Computed values

Compound	Space group	Method	Result
Cu2CdSiSeS3	Cm	r²SCAN	unit cell volume 317.8 Å³; number of formula units Z 2; volume per atom 19.86 Å³
HgSO4	Pmn21	MACE-MPA-0 (a learned potential that was trained on PBE), at its own relaxed structure and not DFT's	volume of the conventional unit cell (12 atoms) 165.6 Å³
Na6Al2As3P	Cm	r²SCAN	cell volume 566.9 Å³; number of formula units Z 2; volume per atom 23.62 Å³
CuAl2-type Zr2Ni	-	LDA	cell volume 204.8 Å³; number of formula units Z 4